Compound & Space group & System & Method & Remark & Result \\
\hline
C$_{2}$H$_{8}$Br$_{3}$CuNO & P$\bar{1}$ & - & r2SCAN+rVV10 & - & electron effective mass at 18° from the c axis 19 m_0; electron effective mass at 28° from the normal to the bc plane 49 m_0 \\
Lu$_{3}$Co & Pnma & - & DFT (r2SCAN) & - & Lu 5d PDOS at E$_{F}$ (states/eV/Lu atom) 0.90; Lu 4f PDOS at E$_{F}$ (states/eV/Lu atom) 0.004; Co 3d PDOS at E$_{F}$ (states/eV/Co atom) 0.54 \\
MnO6Sr2W & C2/m & - & r2SCAN+U & - & heat of formation -2.78 eV/atom \\
In$_{3}$AlS$_{6}$ & Cm & shear strain of +3.6% between the [100] and [010] directions & r2SCAN+D3(BJ) & doubtful: the cells may differ in a second way, such as a distortion that only some of them made, so their differences needn't come from the stated change & lowest Γ-point phonon frequency excluding acoustic modes (imaginary reported as negative) 20.76 cm^-1 \\
Rb$_{2}$Li$_{2}$PaTe$_{4}$ & C2/m & - & r2SCAN+rVV10 & - & hull distance 0.0 meV/atom; cohesive energy per atom 3.68 eV/atom; mass density 5.08 g/cm^3; DFT+SOC formation energy -1.254 eV/atom \\
W$_{5}$RuNi$_{2}$ & P$\bar{4}$m2 & - & DFT (LDA) & doubtful: it includes the strain energy of another functional's geometry & heat of formation 0.09 eV/atom \\
AlOCl(001) & Pmmn & - & DFT (r2SCAN) & - & E$_{vac}$ − E$_{VBM}$ 8.24 eV \\
Zn$_{5}$SeS$_{4}$ & P3m1 & p-type carriers & HSE06 + spin-orbit coupling & - & thermopower S with 1e+18 carriers/cm³ at 600 K 483 uV/K; thermopower S with 1e+19 carriers/cm³ at 600 K 290 uV/K; thermopower S with 1e+20 carriers/cm³ at 600 K 137 uV/K; thermopower S with 1e+21 carriers/cm³ at 600 K 48 uV/K \\
NiPd$_{2}$O$_{3}$ & P4$_{2}$/mmc & - & r2SCAN+U & - & calculated electronic band gap 0.00 eV \\
Sr$_{3}$Al$_{2}$O$_{6}$ & I4/mmm & (100) biaxial strain, ε = +1.2% & LAK & - & reciprocal of the direction-averaged inverse hole effective mass 1.113 m_0 \\
Hf$_{3}$Co$_{8}$Cu & R3m & - & DFT (r2SCAN) & - & density of states within about 0.4 eV of the Fermi energy 0.856 states/eV per atom; spin polarization near E$_{F}$ -48.02 %; largest single-site spin moment (m$_{max}$) 1.603 μB \\
Ca$_{2}$InGaO$_{5}$ & Cmc2$_{1}$ & - & DFT (r2SCAN) & - & C$_{44}$ 65.6 GPa; C$_{55}$ 57.1 GPa; C$_{66}$ 65.2 GPa \\
Eu$_{2}$Rh$_{5}$B$_{4}$(111) & Fmmm & terminated by a half layer of Rh, with Eu beneath & DFT (r2SCAN) & - & outward relaxation of surface Rh atoms relative to the slab center -0.10 Å \\
hexagonal BeO(10$\bar{1}$0) grown on orthorhombic BaCO$_{3}$(100), lattice match 2 & - & - & r2SCAN+rVV10 & - & work of separation per unit area 1.21 J/m2; shortest nearest-neighbour distance across the interface 1.68 Å; interface dipole potential step ΔV 0.677 eV \\
C$_{2}$H$_{8}$NBr & P2$_{1}$/m & - & r2SCAN+rVV10 & - & n-type DOS effective mass 0.82 m_0; conduction-band effective DOS at room temperature 1.9e+19 per cm³; energy separation to the next conduction band 0.80 eV; effective mass of a hole (m*$_{h}$) 4.6 m_0; hole density-of-states effective mass 8.1 m_0; effective DOS N$_{v}$ (T = 300 K) 5.8e+20 per cm³ \\
YRhB$_{4}$ & Pbam & - & DFT-PBEsol & - & Tc with μ* = 0.10 2.0 K; Tc with μ* = 0.16 0.29 K \\